First-principles data

GGA-PBE run on YScGeSiO₇ (space group P1, No. 1) finished: volume of the unit cell (Z = 1) = 142.6 Å³
r²SCAN run on Zr2CuAg (space group Pmma) finished: volume of the unit cell = 150.1 Å³, number of atoms in the cell = 8
r²SCAN run on NbV₃O₁₀ (space group P1, No. 1) finished: volume of the unit cell (14 atoms) = 177.0 Å³
vdW-DF-cx run on L11 PdAg finished: volume of the unit cell (hexagonal axes) = 93.30 Å³, number of atoms in the cell = 6
GGA-PBEsol run on Sr₂AuSb (space group Fm-3m, No. 225) finished: volume of the unit cell (Z = 4) = 469.5 Å³
PET-OMat-S (machine-learned potential) run on CuPt-ordered In2AsSb (space group R3m) finished: volume of the unit cell (hexagonal axes) = 397.0 Å³, number of formula units Z = 3
HSE run on MgAg2SnTe4 (space group C2) finished: volume of the unit cell = 539.5 Å³, number of atoms in the cell = 16
rev-vdW-DF2 run on Sb₂Ga₂SSe₅ (space group Cm, No. 8) finished: volume of the unit cell = 491.5 Å³, number of formula units Z = 2